DFT results

Compound; Space group; Theory; Refractive index at long wavelengths; Electronic permittivity; Refractive index at 589 nm; Birefringence at long wavelengths; Birefringence at 589 nm; Onset of direct absorption at 1 per μm [eV]
FeNa3Ni2O6; C2/m; r2SCAN+U shifted to the HSE06 gap; 2.17; 4.71; 2.36; 0.466; 0.593; 2.31